DFT results

r2SCAN+rVV10 predicts that triclinic HfS2Br2 (P-1, #2) has a nearest-neighbour S–S distance of 2.07 Å, a minimum hafnium–sulfur bond distance d_min of 2.58 Å and a minimum hafnium–bromine bond distance d_min of 2.69 Å.